Calculated properties

| Formula | Space group | Method | Result |
|---|---|---|---|
| Mg2ZnAs2 | P3m1 | r2SCAN | highest phonon frequency 324 cm-1; highest longitudinal phonon frequency at gamma 317 cm-1; mean phonon frequency 168 cm-1; Debye temperature of the mean phonon frequency 323 K; widest phonon gap 17 cm-1; zero point energy 31.3 meV/atom |
| CsPdAlF6 | Pnma | r2SCAN | highest phonon frequency 689 cm-1; highest longitudinal phonon frequency at gamma 685 cm-1; mean phonon frequency 278 cm-1; Debye temperature of the mean phonon frequency 534 K; widest phonon gap 7 cm-1; zero point energy 51.7 meV/atom |
| ilmenite-type CoMnO3 | - | r2SCAN+U | highest phonon frequency 698 cm-1; mean phonon frequency 398 cm-1; Debye temperature of the mean phonon frequency 763 K; widest phonon gap 53 cm-1; zero point energy 73.9 meV/atom; isochoric specific heat at 298 K 0.562 J/(g K) |
| full-Heusler Co2VGa | - | r2SCAN | highest phonon frequency 302 cm-1; mean phonon frequency 214 cm-1; Debye temperature of the mean phonon frequency 410 K; widest phonon gap 0 cm-1; zero point energy 39.7 meV/atom; isochoric specific heat at 298 K 0.381 J/(g K) |
| BaS3 | P21212 | r2SCAN+rVV10 | highest phonon frequency 463 cm-1; highest longitudinal phonon frequency at gamma 463 cm-1; mean phonon frequency 182 cm-1; Debye temperature of the mean phonon frequency 349 K; widest phonon gap 171 cm-1; zero point energy 33.8 meV/atom |
| Ca3Gd4O9 | R3 | r2SCAN | highest phonon frequency 643 cm-1; mean phonon frequency 271 cm-1; Debye temperature of the mean phonon frequency 520 K; widest phonon gap 20 cm-1; zero point energy 50.4 meV/atom; isochoric specific heat at 298 K 0.378 J/(g K) |
| Na2CrTi2Se6 | P-1 | r2SCAN | highest phonon frequency 312 cm-1; highest longitudinal phonon frequency at gamma 310 cm-1; mean phonon frequency 158 cm-1; Debye temperature of the mean phonon frequency 304 K; widest phonon gap 0 cm-1; zero point energy 29.4 meV/atom |
| BaGa2O3S | Imm2 | r2SCAN | highest phonon frequency 810 cm-1; highest longitudinal phonon frequency at gamma 810 cm-1; mean phonon frequency 297 cm-1; Debye temperature of the mean phonon frequency 571 K; widest phonon gap 96 cm-1; zero point energy 55.3 meV/atom |